Computed values

compound & functional & Schottky barrier Φ_n [eV] \\
\hline
Pt(001) on top of trigonal boria-structured B₂O₃(011̄1) & r2SCAN+rVV10 with HSE06 band edges & 4.05 \\